Simulation summary

Within MS2, Al3As2Sb [#119] is found to have a unit cell volume (Z = 2) of 299.2 Å³.

Within r²SCAN+U, K2MoF6 [#12] is found to have a unit cell volume of 338.9 Å³ and a number of formula units Z of 2.